Computed values

crystal, space group, theory, remark, result
EuC2 (europium dicarbide), I4/mmm, r²SCAN, -, Im ε_inter at ħω = 3 eV 1.3; Im ε_inter at ħω = 5 eV 2.8
Zr6CN2, P-31m, HSE, -, density of states N(E) averaged over approximately E_F ± 0.4 eV 0.622 states/eV per atom
KCuFeS2, I-4m2, r²SCAN, -, Neel temperature 21 K; mean-field estimate of the ordering temperature 68 K; asymptotic Curie temperature -108 K; magnon bandwidth 8.8 meV; speed of the fastest magnons 3.4 km s⁻¹
O0.4545Si0.3636N0.1818 glass, -, r2SCAN+rVV10, a learned potential made the glass; the cells have voids, mean Z*_N -2.03 e; mean Z*_O -1.72 e; mean Z*_Si 3.17 e